{"formula": "VSiO3", "sg": "C2/c", "xc": "Boltzmann equation in r2SCAN+U", "share of the lattice thermal conductivity that is tunnelling between modes in r2SCAN+U at 300 K [%]": 1.84, "mean width of the phonons, as a share of their frequency, in r2SCAN+U at 300 K [%]": 0.7}